DFT results

triclinic C14H18Ag2I4N2 (P-1), I 3d core-level photoemission, reference: PbI2, in space group 164 / DFT (r2SCAN) / binding energy E_B (E_VBM = 0): 617.87 eV / core-electron binding energy shift (ΔCEBE): 0.17 eV / initial-state contribution to the core-level shift: -0.28 eV / relaxation contribution to the binding energy shift: 0.46 eV
tetragonal FeSr2O3Br (P4/nmm), Br 3d5/2 core-level photoemission / r2SCAN+U / binding energy E_B (E_VBM = 0): 68.31 eV